a hydrogen-like model (on r²SCAN's band mass) predicts that boron at a substitutional site in silicon (remark: a hydrogen-like estimate) has a deepest defect level measured from the nearest band edge of 0.05 eV and a B acceptor level above the valence band maximum of 0.05 eV.